First-principles data

With LDA, we obtain for rhombohedral boron nitride a unit cell volume (hexagonal axes) of 51.78 Å³, a number of formula units Z of 3 and a volume per atom of 8.630 Å³.

With PET-OMat-S (machine-learned potential), we obtain for intermetallic NbAlBi (space group Cc) a cell volume of 531.9 Å³ and a number of formula units Z of 8.

With HSE06, we obtain for RbInC2O6 (space group R-3) a unit cell volume (hexagonal axes, Z = 3) of 427.6 Å³.

With r2SCAN, we obtain for the sodium bismuth oxide Na5BiO5 (space group C2/m) a cell volume (Z = 2) of 302.1 Å³ and a volume per atom of 13.73 Å³.

Calculations on NaSrPb3B3N6 (space group R-3m) with PET-OMAD-S (machine-learned potential) yield a unit-cell volume (hexagonal axes, Z = 3) of 632.7 Å³.

Calculations on intermetallic SrPd2Ga (space group P6_3/mmc) with PBEsol yield a volume of the conventional unit cell of 169.4 Å³ and a number of atoms in the cell of 8.

Calculations on BaCaW2O8 (space group I-4m2) with PBEsol yield a volume of the conventional unit cell of 408.9 Å³, a number of formula units Z of 2 and a volume per atom of 17.04 Å³.

Calculations on CH4N2O (space group Pnma) with HSE06+D3 yield a conventional cell volume (Z = 4) of 261.0 Å³.

Calculations on intermetallic Gd4Pt3Tl4 (space group P-43m) with r2SCAN yield a conventional cell volume of 295.6 Å³, a number of formula units Z of 1 and a volume per atom of 26.87 Å³.

Calculations on the titanium tin oxide Ti3SnO8 (space group C222) with PET-OMAD-S (machine-learned potential) yield a cell volume (24 atoms) of 288.0 Å³.

Calculations on Ga2AlN2As (space group P3m1) with SG4 yield a unit cell volume of 170.1 Å³ and a number of formula units Z of 2.

With SevenNet-0 (machine-learned potential), we obtain for Cd2VAsO7 (space group Cm) a cell volume (Z = 2) of 323.2 Å³.

With r2SCAN+U, we obtain for ScGa(PO4)2 (space group Pmc2_1) a volume of the conventional unit cell (Z = 2) of 279.6 Å³.

Calculations on the sodium gadolinium fluoride NaGd2F7 (space group Immm) with PBE yield a volume of the unit cell of 268.2 Å³, a number of atoms in the cell of 20 and a volume per atom of 13.41 Å³.

With PBEsol, we obtain for CdBe4Se5 (space group I-4m2) a unit cell volume of 377.3 Å³, a number of formula units Z of 2 and a volume per atom of 18.86 Å³.

Calculations on Ti2InC MAX phase with B3LYP yield a cell volume (8 atoms) of 122.4 Å³.